First-principles data

Within DFT-r2SCAN, tetragonal InAm (space group P4/mmm, no. 123) is found to have a modulus of rigidity (G) of 14.1 GPa and a Young's modulus of 38 GPa.

Within r2SCAN+U, SrCaMo2O6 (space group P21/m) is found to have a site magnetic moment (max.) of 1.08 μB, a μ_0M_s of 0.00 T and an energetic preference for ferromagnetism over the lowest-lying alternative ordering of -78 meV per magnetic atom.

orthorhombic MnCrB2 (space group Amm2, no. 38) was studied in DFT-r2SCAN, where its density ρ equals 6.37 g cm⁻³, its ΔE vs. competing phases equals 11 meV per atom, its energy of cohesion equals 5.21 eV/atom and its D(EF) equals 0.30 per eV per atom.

orthorhombic BaKPo3 (space group Cmcm, no. 63) was studied in r2SCAN+rVV10, from the optical spectrum, where its plasma frequency of the Drude term equals 4.51 eV.